According to PET-MAD-S 1.6 (machine-learned potential), sylvanite AuAgTe₄ has a volume of the conventional unit cell of 351.9 Å³ and a number of formula units Z of 2.

At the DFT-r2SCAN level, V4PbC2As [P-6m2] shows a cell volume (8 atoms) of 103.5 Å³.

According to DFT-PBEsol, tetragonal Hf₂CoPd₉ [P4/mmm, tetragonal] has a volume of the unit cell (12 atoms) of 178.9 Å³ and a volume per atom of 14.91 Å³.

According to optB86b-vdW, orthorhombic IrGe [Pnma, orthorhombic] has a unit-cell volume (8 atoms) of 126.1 Å³.

According to MACE-MPA-0+D3(BJ) (machine-learned potential), Zn₂SiO₄-II has a unit cell volume of 325.1 Å³, a number of formula units Z of 4 and a volume per atom of 11.61 Å³.

At the PET-OMAD-S (machine-learned potential) level, BaLuCuS3 [Cmcm] shows a volume of the unit cell of 519.2 Å³ and a number of formula units Z of 4.

At the SevenNet-0 (machine-learned potential) level, monoclinic Li₂CdGeSe₂Te₂ [C2, monoclinic] shows a unit cell volume of 453.1 Å³ and a number of formula units Z of 2.

According to SCAN, L10 VPt has a volume of the conventional unit cell of 27.12 Å³, a number of atoms in the cell of 2 and a volume per atom of 13.56 Å³.

According to DFT-r2SCAN, orthorhombic ScFe₆Ga₆ [Immm, orthorhombic] has a volume of the unit cell (Z = 2) of 359.8 Å³.

According to DFT-r2SCAN, monoclinic ZnSb₂O₆ [C2/m, monoclinic] has a volume of the unit cell of 219.1 Å³, a number of formula units Z of 2 and a volume per atom of 12.17 Å³.

According to r2SCAN+rVV10, rhombohedral Pb₃AlF₉ [R3̄, rhombohedral] has a unit cell volume (hexagonal axes) of 1129 Å³ and a number of atoms in the cell of 78.

According to DFT-PBEsol, VCuIn [P4/nmm] has a unit cell volume (Z = 2) of 90.24 Å³.